Task: estimate the r2SCAN with HSE06 band edges result for interstitial hydrogen in 4H-AlN.
Answer: transition level above valence band (+1/-1) 3.07 eV and transition level below conduction band (+1/-1) 2.24 eV